First-principles data

| crystal | symmetry | case | functional | remark | polaron binding energy [eV] |
|---|---|---|---|---|---|
| In3AsSe6 | P-1 | self-trapped hole | r²SCAN+rVV10 | no self-trapped carrier was found | 0.00 |